Simulation summary

## spinel magnesium indium sulfide, wavelength: 248, thickness: 2000, diameter: 50, bias: 3, gap: HSE06, bands: semilocal
a photodiode's simulation (drift-diffusion, with HSE06's gap and AMSET on r2SCAN's bands) results
photodiode cut-off frequency: 3.56 GHz
QE at 248 nm: 100 %
bandwidth-efficiency product: 3.56 GHz
saturation current density J_sat: 199.6 A/cm²

## CsZnInAs2 (Pnma, no. 62), wavelength: 940, thickness: 600, diameter: 5, bias: 1.2, gap: HSE06, bands: hse06
a photodiode's simulation (drift-diffusion, with HSE06's gap and carriers and r2SCAN's spectrum) results
photodiode cut-off frequency: 55.49 GHz
QE at 940 nm: 84 %
bandwidth-efficiency product: 46.48 GHz
saturation current density J_sat: 21074.3 A/cm²